First-principles data

1. hexagonal ZrS2 [P63mc]: r2SCAN and r2SCAN+rVV10 (remark: signs depend on the cell's orientation) electro-optic coefficient r33 1.56 pm/V, electro-optic coefficient r51 -1.16 pm/V, electro-optic coefficient r13 -0.01 pm/V
2. Ag2Ga2TeS3 [C2]: r2SCAN (remark: signs depend on the cell's orientation) electro-optic coefficient r32 -3.47 pm/V, electro-optic coefficient r43 -3.36 pm/V, electro-optic coefficient r52 -2.77 pm/V, electro-optic coefficient r63 -2.68 pm/V, electro-optic coefficient r41 -2.65 pm/V, electro-optic coefficient r22 -1.80 pm/V
3. triclinic Sc4Ti3O12 [P1]: r2SCAN (remark: signs depend on the cell's orientation) electro-optic coefficient r61 1.54 pm/V, electro-optic coefficient r51 -0.92 pm/V, electro-optic coefficient r53 -0.88 pm/V, electro-optic coefficient r13 0.84 pm/V, electro-optic coefficient r43 -0.49 pm/V, electro-optic coefficient r32 0.40 pm/V
4. hexagonal La3WO6(BO3) [P63]: r2SCAN (remark: signs depend on the cell's orientation) electro-optic coefficient r33 3.00 pm/V, electro-optic coefficient r13 -0.38 pm/V, electro-optic coefficient r51 -0.25 pm/V, electro-optic coefficient r41 0.14 pm/V